Calculated properties

[r2SCAN+U+rVV10] CrCl3 [C2/m]: ⟨μ_spin(Cr)⟩ including induced moments = 3 μ_B
[DFT (r2SCAN)] TiNbPt6 [P4/mmm]: ⟨μ_spin(Ti)⟩ including induced moments = 0.37 μ_B, ⟨μ_spin(Nb)⟩ including induced moments = 0.45 μ_B